Task: estimate the r2SCAN + SOC result for n-type carriers in CuBSeS (space group I212121).
Answer: 300 K Seebeck coefficient when doped to 1e+18 carriers per cubic centimeter -481 μV/K, 300 K Seebeck coefficient when doped to 1e+19 carriers per cubic centimeter -286 μV/K, 300 K Seebeck coefficient when doped to 1e+20 carriers per cubic centimeter -116 μV/K and 300 K Seebeck coefficient when doped to 1e+21 carriers per cubic centimeter -30 μV/K

Q: What does r2SCAN + SOC give for valence-band holes in ScLaO3 (space group R-3c)?
A: The 300 K Seebeck coefficient when doped to 1e+18 carriers per cubic centimeter is 497 μV/K, the 300 K Seebeck coefficient when doped to 1e+19 carriers per cubic centimeter is 302 μV/K, the 300 K Seebeck coefficient when doped to 1e+20 carriers per cubic centimeter is 136 μV/K and the 300 K Seebeck coefficient when doped to 1e+21 carriers per cubic centimeter is 102 μV/K.

Task: estimate the r2SCAN + SOC result for n-type carriers in Ga2SrP2 (space group R-3m) (remark: The undoped crystal's own electrons and holes change the coefficient by 10 μV/K or more up to 10¹⁹ per cm³ at 600 K and up to 10¹⁹ at 900 K, and the second set's often at heavier doping and lower temperature too. Those values hang on the gap, and on giving electrons and holes the same relaxation time. r2SCAN usually makes a gap too narrow. HSE06 gives these bands a gap of 0.56 eV).
Answer: 300 K Seebeck coefficient when doped to 1e+18 carriers per cubic centimeter -525 μV/K, 300 K Seebeck coefficient when doped to 1e+19 carriers per cubic centimeter -331 μV/K, 300 K Seebeck coefficient when doped to 1e+20 carriers per cubic centimeter -150 μV/K and 300 K Seebeck coefficient when doped to 1e+21 carriers per cubic centimeter -40 μV/K

Q: What does r2SCAN + SOC give for electrons in CdGa4Sb4S (space group R3m) (remark: The undoped crystal's own electrons and holes change the coefficient by 10 μV/K or more up to 10¹⁸ per cm³ at 600 K and up to 10¹⁹ at 900 K, and the second set's often at heavier doping and lower temperature too. Those values hang on the gap, and on giving electrons and holes the same relaxation time. r2SCAN usually makes a gap too narrow. HSE06 gives these bands a gap of 0.55 eV)?
A: The 300 K Seebeck coefficient when doped to 1e+18 carriers per cubic centimeter is -143 μV/K, the 300 K Seebeck coefficient when doped to 1e+19 carriers per cubic centimeter is -60 μV/K and the 300 K Seebeck coefficient when doped to 1e+20 carriers per cubic centimeter is -50 μV/K.

Task: estimate the r2SCAN + SOC result for holes in K2NiF4-type Ca2GeO4 (space group I4/mmm).
Answer: 300 K Seebeck coefficient when doped to 1e+18 carriers per cubic centimeter 629 μV/K, 300 K Seebeck coefficient when doped to 1e+19 carriers per cubic centimeter 431 μV/K, 300 K Seebeck coefficient when doped to 1e+20 carriers per cubic centimeter 238 μV/K and 300 K Seebeck coefficient when doped to 1e+21 carriers per cubic centimeter 84 μV/K

Q: What does HSE06 + SOC give for n-type carriers in emplectite (CuBiS2)?
A: The 300 K Seebeck coefficient when doped to 1e+18 carriers per cubic centimeter is -532 μV/K, the 300 K Seebeck coefficient when doped to 1e+19 carriers per cubic centimeter is -339 μV/K, the 300 K Seebeck coefficient when doped to 1e+20 carriers per cubic centimeter is -184 μV/K and the 300 K Seebeck coefficient when doped to 1e+21 carriers per cubic centimeter is -86 μV/K.

Task: estimate the r2SCAN + SOC result for n-type carriers in ThGeS (space group I4/mmm) (remark: The undoped crystal's own electrons and holes change the coefficient by 10 μV/K or more up to 10²¹ per cm³ at 300 K, up to 10²¹ at 600 K and up to 10²¹ at 900 K, and the second set's often at heavier doping and lower temperature too. Those values, of which some even have their sign reversed, hang on the overlap, and on giving electrons and holes the same relaxation time. r2SCAN can close a real gap. HSE06 gives these bands no gap).
Answer: 300 K Seebeck coefficient when doped to 1e+19 carriers per cubic centimeter 36 μV/K and 300 K Seebeck coefficient when doped to 1e+21 carriers per cubic centimeter 72 μV/K

Q: What does HSE06 + SOC give for n-type carriers in TiZrCa2Si2O10 (space group P-1) (remark: The electrons are so heavy that they may hop rather than move in bands, which the calculation assumes)?
A: The 300 K Seebeck coefficient when doped to 1e+18 carriers per cubic centimeter is -749 μV/K, the 300 K Seebeck coefficient when doped to 1e+19 carriers per cubic centimeter is -550 μV/K, the 300 K Seebeck coefficient when doped to 1e+20 carriers per cubic centimeter is -352 μV/K and the 300 K Seebeck coefficient when doped to 1e+21 carriers per cubic centimeter is -149 μV/K.

Q: What does HSE06 + SOC give for valence-band holes in SnCuLa3Se7 (space group P63)?
A: The 300 K Seebeck coefficient when doped to 1e+18 carriers per cubic centimeter is 529 μV/K, the 300 K Seebeck coefficient when doped to 1e+19 carriers per cubic centimeter is 332 μV/K, the 300 K Seebeck coefficient when doped to 1e+20 carriers per cubic centimeter is 148 μV/K and the 300 K Seebeck coefficient when doped to 1e+21 carriers per cubic centimeter is 31 μV/K.

Q: What does HSE06 + SOC give for electrons in InAlSb2 (space group R3m)?
A: The 300 K Seebeck coefficient when doped to 1e+18 carriers per cubic centimeter is -263 μV/K, the 300 K Seebeck coefficient when doped to 1e+19 carriers per cubic centimeter is -172 μV/K and the 300 K Seebeck coefficient when doped to 1e+20 carriers per cubic centimeter is -81 μV/K.

Q: What does r2SCAN + SOC give for holes in CsYZnSe3 (space group Cmcm)?
A: The 300 K Seebeck coefficient when doped to 1e+18 carriers per cubic centimeter is 489 μV/K, the 300 K Seebeck coefficient when doped to 1e+19 carriers per cubic centimeter is 296 μV/K, the 300 K Seebeck coefficient when doped to 1e+20 carriers per cubic centimeter is 133 μV/K and the 300 K Seebeck coefficient when doped to 1e+21 carriers per cubic centimeter is 32 μV/K.

Task: estimate the HSE06 + SOC result for valence-band holes in TlKO (space group C2/m).
Answer: 300 K Seebeck coefficient when doped to 1e+18 carriers per cubic centimeter 607 μV/K, 300 K Seebeck coefficient when doped to 1e+19 carriers per cubic centimeter 410 μV/K, 300 K Seebeck coefficient when doped to 1e+20 carriers per cubic centimeter 219 μV/K and 300 K Seebeck coefficient when doped to 1e+21 carriers per cubic centimeter 71 μV/K

Task: estimate the HSE06 + SOC result for electrons in Ag2PbGeS4 (space group Ama2).
Answer: 300 K Seebeck coefficient when doped to 1e+18 carriers per cubic centimeter -562 μV/K, 300 K Seebeck coefficient when doped to 1e+19 carriers per cubic centimeter -367 μV/K, 300 K Seebeck coefficient when doped to 1e+20 carriers per cubic centimeter -189 μV/K and 300 K Seebeck coefficient when doped to 1e+21 carriers per cubic centimeter -52 μV/K

Task: estimate the HSE06 + SOC result for n-type carriers in Ta2MgS4 (space group Imm2).
Answer: 300 K Seebeck coefficient when doped to 1e+18 carriers per cubic centimeter -498 μV/K, 300 K Seebeck coefficient when doped to 1e+19 carriers per cubic centimeter -305 μV/K, 300 K Seebeck coefficient when doped to 1e+20 carriers per cubic centimeter -148 μV/K and 300 K Seebeck coefficient when doped to 1e+21 carriers per cubic centimeter -53 μV/K

Q: What does HSE06 + SOC give for n-type carriers in BaS2C2N2 (space group C2/c)?
A: The 300 K Seebeck coefficient when doped to 1e+18 carriers per cubic centimeter is -700 μV/K, the 300 K Seebeck coefficient when doped to 1e+19 carriers per cubic centimeter is -502 μV/K, the 300 K Seebeck coefficient when doped to 1e+20 carriers per cubic centimeter is -307 μV/K and the 300 K Seebeck coefficient when doped to 1e+21 carriers per cubic centimeter is -123 μV/K.

Task: estimate the HSE06 + SOC result for n-type carriers in WO3 (space group Pbcm).
Answer: 300 K Seebeck coefficient when doped to 1e+18 carriers per cubic centimeter -511 μV/K, 300 K Seebeck coefficient when doped to 1e+19 carriers per cubic centimeter -316 μV/K, 300 K Seebeck coefficient when doped to 1e+20 carriers per cubic centimeter -141 μV/K and 300 K Seebeck coefficient when doped to 1e+21 carriers per cubic centimeter -21 μV/K

Q: What does HSE06 + SOC give for valence-band holes in Ta3O7F (space group Cmmm)?
A: The 300 K Seebeck coefficient when doped to 1e+18 carriers per cubic centimeter is 680 μV/K, the 300 K Seebeck coefficient when doped to 1e+19 carriers per cubic centimeter is 482 μV/K, the 300 K Seebeck coefficient when doped to 1e+20 carriers per cubic centimeter is 288 μV/K and the 300 K Seebeck coefficient when doped to 1e+21 carriers per cubic centimeter is 109 μV/K.

Q: What does r2SCAN + SOC give for electrons in Hg2GeSiAs4 (space group I-4) (remark: The undoped crystal's own electrons and holes change the coefficient by 10 μV/K or more up to 10¹⁸ per cm³ at 300 K, up to 10¹⁸ at 600 K and up to 10¹⁹ at 900 K, and the second set's often at heavier doping and lower temperature too. Those values hang on the gap, and on giving electrons and holes the same relaxation time. r2SCAN usually makes a gap too narrow)?
A: The 300 K Seebeck coefficient when doped to 1e+18 carriers per cubic centimeter is -86 μV/K and the 300 K Seebeck coefficient when doped to 1e+19 carriers per cubic centimeter is -35 μV/K.

Task: estimate the r2SCAN + SOC result for n-type carriers in AlAgTeSe (space group I212121).
Answer: 300 K Seebeck coefficient when doped to 1e+18 carriers per cubic centimeter -267 μV/K, 300 K Seebeck coefficient when doped to 1e+19 carriers per cubic centimeter -103 μV/K and 300 K Seebeck coefficient when doped to 1e+20 carriers per cubic centimeter -29 μV/K

Task: estimate the HSE06 + SOC result for valence-band holes in BaSe2 (space group C2/c).
Answer: 300 K Seebeck coefficient when doped to 1e+18 carriers per cubic centimeter 646 μV/K, 300 K Seebeck coefficient when doped to 1e+19 carriers per cubic centimeter 447 μV/K, 300 K Seebeck coefficient when doped to 1e+20 carriers per cubic centimeter 252 μV/K and 300 K Seebeck coefficient when doped to 1e+21 carriers per cubic centimeter 77 μV/K

Q: What does r2SCAN + SOC give for holes in K2SnO2 (space group P212121)?
A: The 300 K Seebeck coefficient when doped to 1e+18 carriers per cubic centimeter is 583 μV/K, the 300 K Seebeck coefficient when doped to 1e+19 carriers per cubic centimeter is 386 μV/K, the 300 K Seebeck coefficient when doped to 1e+20 carriers per cubic centimeter is 198 μV/K and the 300 K Seebeck coefficient when doped to 1e+21 carriers per cubic centimeter is 62 μV/K.

Task: estimate the HSE06 + SOC result for holes in K4BeP2 (space group R-3m).
Answer: 300 K Seebeck coefficient when doped to 1e+18 carriers per cubic centimeter 780 μV/K, 300 K Seebeck coefficient when doped to 1e+19 carriers per cubic centimeter 582 μV/K, 300 K Seebeck coefficient when doped to 1e+20 carriers per cubic centimeter 384 μV/K and 300 K Seebeck coefficient when doped to 1e+21 carriers per cubic centimeter 184 μV/K

Task: estimate the HSE06 + SOC result for n-type carriers in Pt4SeS3 (space group P-4m2).
Answer: 300 K Seebeck coefficient when doped to 1e+18 carriers per cubic centimeter -533 μV/K, 300 K Seebeck coefficient when doped to 1e+19 carriers per cubic centimeter -340 μV/K, 300 K Seebeck coefficient when doped to 1e+20 carriers per cubic centimeter -170 μV/K and 300 K Seebeck coefficient when doped to 1e+21 carriers per cubic centimeter -49 μV/K

Q: What does HSE06 + SOC give for valence-band holes in laurionite-type BaOHCl?
A: The 300 K Seebeck coefficient when doped to 1e+18 carriers per cubic centimeter is 690 μV/K, the 300 K Seebeck coefficient when doped to 1e+19 carriers per cubic centimeter is 492 μV/K, the 300 K Seebeck coefficient when doped to 1e+20 carriers per cubic centimeter is 300 μV/K and the 300 K Seebeck coefficient when doped to 1e+21 carriers per cubic centimeter is 125 μV/K.